First-principles data

Mg12In6Al in R-3, rhombohedral was studied in r2SCAN, where its compression modulus equals 40 GPa.
Within r2SCAN, V5NiPt4 in P4/mmm, tetragonal is found to have a compression modulus of 214 GPa.